First-principles data

| Crystal | Space group | System | Theory | Remark | Result |
|---|---|---|---|---|---|
| SrNi2O4 | P2_1/m | - | r2SCAN+U | - | d(log moment)/d(log volume) 0.85; inverse volume compressibility 129 GPa |
| Zn2V3O8 | P6_3mc | - | r2SCAN+U | has imaginary modes; without LO-TO splitting | highest Γ-point phonon frequency 743 cm⁻¹ |
| omeiite (OsAs2) | Pnnm | - | HSE06 + SOC | - | Seebeck coefficient S of the undoped material at 600 K -262 uV/K; Seebeck coefficient S of the undoped material at 900 K -233 uV/K |
| amorphous Ta0.52Ba0.19La0.17Ge0.12O1.98 | - | - | r2SCAN+rVV10 | a learned potential made the glass | density 6.88 g/cm^3 |
| CsLiPuSe3 | Cmcm | - | r2SCAN+rVV10 | - | VB1–VB2 splitting in the spin channel of the VBM 0.00 eV |
| ThSe3 | P2_1/m | CB electrons | HSE06 + SOC | - | maximum PF/τ at room temperature 18 ×10¹⁰ W/(m K² s); maximum PF/τ at 900 K 83 ×10¹⁰ W/(m K² s) |
| Dy3FeGaS7 | P6_3 | - | r2SCAN | - | Dy c-axis RMS displacement at 298 K 0.092 angstrom; root-mean-square displacement of dysprosium perpendicular to the c axis at 298 K 0.093 angstrom; Fe c-axis RMS displacement at 298 K 0.093 angstrom; root-mean-square displacement of iron perpendicular to the c axis at 298 K 0.114 angstrom; Ga c-axis RMS displacement at 298 K 0.078 angstrom; root-mean-square displacement of gallium perpendicular to the c axis at 298 K 0.093 angstrom |
| BaZnBe2(BO3)2F2 | P-3 | - | HSE06 | - | clamped-ion dielectric permittivity ε(∞) 2.82; index of refraction 1.68; refractive index anisotropy (Δn) 0.060; below-gap reflectance 0.064; electronic dipole polarizability 12.7 Å³ per formula unit |
| InPO4·2H2O | P2_1/c | T/K = 300 | r2SCAN | - | cubic force at classical thermal amplitudes (% of harmonic) 16 |
| Sr2Zn4In3Ge | C222 | Pb(In) (4-fold site), site fraction 1/9 | r2SCAN+SOC | doubtful: it includes the strain energy of another functional's geometry | energy of substitution 0.2 eV |
| Sc3MgPd12 | P4/mmm | - | r2SCAN | - | unscreened plasma frequency 4.36 eV; r.m.s. Fermi speed 3.93 ×10⁵ m/s; electrical resistivity times electron MFP 12.1 ×10⁻¹⁶ Ω m²; minimum plasma frequency 3.64 eV; maximum Drude plasma frequency 4.68 eV; figure of merit ρλ along the optimal transport axis 10.9 ×10⁻¹⁶ Ω m² |
| TaRhIrZn | I-4m2 | - | r2SCAN | - | calculated Eg 0.0 eV |
| tetragonal zinc tin arsenide (101)/tetragonal copper indium diselenide (101) heterostructure, coincidence cell 2 | - | - | HSE06 | this method missed its lab check | valence band discontinuity ΔEv (positive if higher in ZnSnAs2) 0.05 eV; conduction band discontinuity ΔEc (positive if higher in ZnSnAs2) -0.02 eV |
| Cr2TiO5 | C2/c | - | r2SCAN+U | - | magnetic moment per atom 0.0 μB/atom |
| CsOH | Cmc2_1 | - | PBE0 | - | unit-cell parameter a 4.386 angstrom; length of lattice vector b 11.612 angstrom; c lattice constant 4.513 angstrom |
| scheelite LuVO4 | - | Sm(Lu), defect formation energy minimized over growth conditions | r2SCAN with HSE06 band edges | further charges may be stable | defect formation energy at mid-gap 0.34 eV |